First-principles data

At the rVV10 level, Ba2V4Te3O18 [C2/c] shows a unit cell volume of 1653 Å³, a number of atoms in the cell of 108 and a volume per atom of 15.31 Å³. According to r²SCAN+rVV10, BaTl2Bi2 [P6_3/mmc, #194] has a conventional cell volume (Z = 2) of 393.8 Å³ and a volume per atom of 39.38 Å³. At the MACE-MPA-0 (machine-learned potential) level, InGaSe3 [Cc, #9] shows a volume of the conventional unit cell (Z = 4) of 575.8 Å³. According to PBEsol, zinc-blende CuBr has a unit cell volume of 174.6 Å³, a number of formula units Z of 4 and a volume per atom of 21.82 Å³.